At the LDA level, alpha-tin (space group Fd-3m, cubic) shows a calculated VBM–CBM gap of 0.00 eV. As measured, it has a band gap of 0.0 eV (α, 300 K).
At the r2SCAN level, the ruthenium vanadium sulfide RuV3S6 (space group P-1, triclinic) shows a net magnetization of 0.10 μB/atom.